Computed values

Crystal & Symmetry & Functional & Conventional cell volume [Å³] & Number of atoms in the cell & Volume per atom [Å³] \\
\hline
Pt₃CuNi₄Co₂ & No. 5 & r²SCAN & 246.8 & 20 & 12.34 \\